Q: What does r2SCAN+U give for cobalt tetrafluoride (CoF₄) (space group I4₁md, #109)?
A: The density is 4.12 g/cm³.

Q: What does r2SCAN meta-GGA give for Ag₄LiAs₂ (space group R3̄m, #166)?
A: The density is 7.62 g/cm³, the energy above competing phases is 93 meV/atom, the cohesive energy is 2.76 eV/atom and the states at Fermi level is 0.32 per eV per atom.

Task: estimate the r2SCAN meta-GGA result for Al₂AcSi₂ (space group P3̄m1, #164).
Answer: density 4.87 g/cm³, cohesive energy 4.41 eV/atom and states at Fermi level 0.344 per eV per atom

Q: What does r2SCAN+rVV10 give for TaNF (space group Pmmn)?
A: The density is 9.42 g/cm³, the energy above competing phases is 187 meV/atom, the cohesive energy is 6.71 eV/atom and the states at Fermi level is 0.33 per eV per atom.

Task: estimate the r2SCAN meta-GGA result for V₂Pt₃Se₈ (space group Pbam, #55).
Answer: density 7.66 g/cm³, energy above competing phases 56 meV/atom and cohesive energy 4.19 eV/atom

Q: What does r2SCAN+rVV10 give for Ca3Fe2O5Br2 (space group I4/mmm)?
A: The density is 4.22 g/cm³, the energy above competing phases is 1 meV/atom and the cohesive energy is 5.23 eV/atom.

Q: What does r2SCAN+rVV10 give for NaYSi₂O₈H₄ (space group C2, #5)?
A: The density is 3.33 g/cm³, the energy above competing phases is 21 meV/atom and the cohesive energy is 5.34 eV/atom.

Q: What does r2SCAN+rVV10 give for Cs2SnO2Se (space group Cmcm)?
A: The density is 5.40 g/cm³, the energy above competing phases is -27 meV/atom and the cohesive energy is 3.90 eV/atom.

Q: What does r2SCAN meta-GGA give for Ruddlesden–Popper V₃Sr₄O₁₀?
A: The density is 5.37 g/cm³ and the cohesive energy is 5.96 eV/atom.

Q: What does r2SCAN+rVV10 give for rhombohedral AlBiO₃ (space group R3c, #161)?
A: The density is 8.58 g/cm³, the energy above competing phases is 30 meV/atom and the cohesive energy is 5.31 eV/atom.
Experiment gives AlBiO3 (R3c) a density of 8.201 g/cm³ (perovskite, from unit-cell volume).

Task: estimate the r2SCAN+rVV10 result for AgLuOTe (space group P4/nmm, #129).
Answer: density 9.13 g/cm³ and energy above competing phases 57 meV/atom

Task: estimate the r2SCAN meta-GGA result for Co2P (space group Amm2).
Answer: density 7.75 g/cm³, energy above competing phases 66 meV/atom and states at Fermi level 0.55 per eV per atom
Experimentally, Co2P (Pnma) has a density of 7.55 g/cm³ (theoretical density).

Task: estimate the DFT (PBE) result for SnPtCa₂ (space group Fm3̄m, #225).
Answer: density 6.66 g/cm³, energy above competing phases 175 meV/atom, cohesive energy 3.79 eV/atom and states at Fermi level 0.54 per eV per atom

Q: What does r2SCAN meta-GGA give for LaPbO₂Cl (space group C2/m, #12)?
A: The density is 6.47 g/cm³ and the cohesive energy is 5.32 eV/atom.

Task: estimate the DFT (PBE) result for TiHfSi (space group P6̄2m, #189).
Answer: density 8.15 g/cm³, cohesive energy 6.17 eV/atom and states at Fermi level 0.47 per eV per atom

Q: What does r2SCAN meta-GGA give for InRhY₂ (space group P4/mmm, #123)?
A: The density is 7.03 g/cm³, the cohesive energy is 4.76 eV/atom and the states at Fermi level is 0.549 per eV per atom.

Q: What does DFT (PBEsol) give for MgLiGe (space group F4̄3m, #216)?
A: The density is 2.82 g/cm³ and the states at Fermi level is 0.55 per eV per atom.

Task: estimate the DFT (PBE) result for CaNi2Si (space group P63/mmc).
Answer: density 4.51 g/cm³, energy above competing phases -45 meV/atom, cohesive energy 4.54 eV/atom and states at Fermi level 0.59 per eV per atom

Task: estimate the DFT (PBEsol) result for lutetium (Lu) (space group P6₃/mmc, #194).
Answer: density 10.58 g/cm³, mean distance to the nearest neighbour 3.332 Å, lattice constant a 3.444 Å, lattice constant c 5.347 Å and mean distance from the Lu site to its 12 nearest neighbours 3.388 Å
As measured, it has a density of 9.835 g/cm³ (hcp, 298 K) and a = 3.5, c = 5.55 Å (hcp, 298 K).

Q: What does r2SCAN meta-GGA give for IrAsTe (space group P2₁3, #198)?
A: The density is 10.98 g/cm³, the energy above competing phases is -52 meV/atom and the cohesive energy is 4.59 eV/atom.
In the lab, IrAsTe (pyrite-type derivative) shows a density of 11.19 g/cm³ (298 K, X-ray density).

Task: estimate the r2SCAN meta-GGA result for TiScSi₂ (space group P2₁/m, #11).
Answer: density 3.79 g/cm³, energy above competing phases 53 meV/atom, cohesive energy 5.29 eV/atom and states at Fermi level 0.50 per eV per atom

Task: estimate the r2SCAN meta-GGA result for Tl₂Pd₂Sr (space group I4/mmm, #139).
Answer: density 9.34 g/cm³, cohesive energy 3.24 eV/atom and states at Fermi level 0.38 per eV per atom

Q: What does r2SCAN+rVV10 give for Sr₃Ga₂O₇H₂ (space group C2/m, #12) (treated as non-magnetic)?
A: The density is 5.26 g/cm³ and the cohesive energy is 4.99 eV/atom.

Q: What does DFT (PBE) give for Mo₉P (space group Pmm2, #25)?
A: The density is 9.54 g/cm³, the energy above competing phases is 36 meV/atom, the cohesive energy is 6.14 eV/atom and the states at Fermi level is 0.62 per eV per atom.

Task: estimate the r2SCAN meta-GGA result for SnHg₂Cl₆ (space group R3m, #160).
Answer: density 4.39 g/cm³, energy above competing phases 48 meV/atom and cohesive energy 2.22 eV/atom

Q: What does r2SCAN+rVV10 give for PbNdSb₃ (space group C2/m, #12)?
A: The density is 7.89 g/cm³, the energy above competing phases is 40 meV/atom and the states at Fermi level is 0.34 per eV per atom.

Q: What does r2SCAN meta-GGA give for Co₂SrGe₂ (space group I4/mmm, #139)?
A: The density is 6.68 g/cm³.

Q: What does r2SCAN+rVV10 give for SnInSBr (space group Pmn2₁, #31)?
A: The density is 5.17 g/cm³ and the cohesive energy is 3.28 eV/atom.

Task: estimate the r2SCAN+rVV10 result for CuBS2 (space group I-42d).
Answer: density 4.12 g/cm³ and cohesive energy 4.61 eV/atom

Task: estimate the r2SCAN+rVV10 result for Ag2FeSnS4 (space group Pm).
Answer: density 4.90 g/cm³, energy above competing phases 80 meV/atom and cohesive energy 3.71 eV/atom
When Ag2FeSnS4 (hocartite, I-42m) is measured, the density is 4.77 g/cm³ (calculated for ideal formula, X-ray cell).

Q: What does r2SCAN+rVV10 give for zinc indium telluride (ZnIn₂Te₄) (space group I4̄2m, #121)?
A: The density is 5.69 g/cm³, the energy above competing phases is -14 meV/atom and the cohesive energy is 2.90 eV/atom.
Experimentally, ZnIn2Te4 (defect chalcopyrite, I-4) has a density of 5.83 g/cm³.

Task: estimate the r2SCAN meta-GGA result for BePdSc (space group P6₃/mmc, #194) (treated as non-magnetic).
Answer: density 5.71 g/cm³, cohesive energy 4.51 eV/atom and states at Fermi level 0.66 per eV per atom